DFT results

With r²SCAN, we obtain for Nb3Ga2 (P4/mbm, No. 127) a unit cell volume (Z = 2) of 167.4 Å³ and a volume per atom of 16.74 Å³.
With CHGNet 0.3.0 (machine-learned potential), we obtain for rutile manganese(II) fluoride (P4_2/mnm, No. 136) a unit cell volume (Z = 2) of 82.37 Å³ and a volume per atom of 13.73 Å³.
Calculations on C54 titanium digermanide with rev-vdW-DF2 yield a unit cell volume of 396.7 Å³ and a number of atoms in the cell of 24.
With LDA, we obtain for Ba2Mg3Al (R-3m) a unit cell volume (hexagonal axes) of 521.7 Å³, a number of formula units Z of 3 and a volume per atom of 28.98 Å³.
Calculations on LaPd2As2 (I4/mmm) with rVV10 yield a unit cell volume (Z = 2) of 205.4 Å³.
With r²SCAN, we obtain for Ag2AlIO6 (Fm-3m) a unit cell volume (40 atoms) of 436.8 Å³.
Calculations on As2TeSe2 (C2/m, No. 12) with r²SCAN+rVV10 yield a unit cell volume of 522.6 Å³ and a number of atoms in the cell of 20.
Calculations on Cd3Co3B4O12 (R3, No. 146) with PBE+U yield a unit cell volume (hexagonal axes, 66 atoms) of 809.2 Å³ and a volume per atom of 12.26 Å³.
Calculations on TaRh2Al (P4/mmm, No. 123) with GGA-PBEsol yield a unit cell volume of 57.00 Å³, a number of atoms in the cell of 4 and a volume per atom of 14.25 Å³.
With r²SCAN+rVV10, we obtain for Bi2GaO5 (C2/c, No. 15) a unit cell volume of 465.0 Å³ and a number of atoms in the cell of 32.
With r²SCAN, we obtain for Li2La3O6 (Fmmm) a unit cell volume (44 atoms) of 568.5 Å³.
Calculations on MoOs6Si (P-6m2, No. 187) with r²SCAN yield a unit cell volume (Z = 1) of 112.5 Å³.
With PBE+U, we obtain for Cs2KVF6 (R-3m, No. 166) a unit cell volume (hexagonal axes) of 589.8 Å³, a number of atoms in the cell of 30 and a volume per atom of 19.66 Å³.
Calculations on AlB5N3P3 (P3m1, No. 156) with rev-vdW-DF2 yield a unit cell volume (Z = 1) of 131.8 Å³.
With PET-OMAD-S (machine-learned potential), we obtain for AuAg9In2 (Cmmm, No. 65) a unit cell volume of 416.3 Å³ and a number of formula units Z of 2.
Calculations on CrCo2Ni2 (C2/m, No. 12) with PET-OMat-S (machine-learned potential) yield a unit cell volume (Z = 2) of 108.0 Å³ and a volume per atom of 10.80 Å³.